When the O<sub>Se</sub> defect in zinc-blende magnesium selenide [F-43m, #216] (growth conditions most conducive to defect formation) is calculated with r2SCAN+rVV10 with HSE06 band edges, the defect formation energy at the valence band maximum (q = +1) is 1.28 eV, the defect formation energy at the valence band maximum (q = 0) is 1.61 eV and the defect formation energy at the valence band maximum (q = -1) is 5.55 eV.
When the Mg<sub>Na</sub> defect in Rb<sub>2</sub>NaHoF<sub>6</sub> [I4/m, #87] (growth conditions most conducive to defect formation) is calculated with r2SCAN with HSE06 band edges (remark: further charges may be stable), the defect formation energy at the valence band maximum (q = +1) is -7.09 eV, the defect formation energy at the valence band maximum (q = 0) is 1.01 eV and the defect formation energy at the valence band maximum (q = -1) is 10.83 eV.